Computed values

* Ta3Te2Se (P-6m2): GGA-PBEsol volume of the conventional unit cell 114.6 Å³, number of formula units Z 1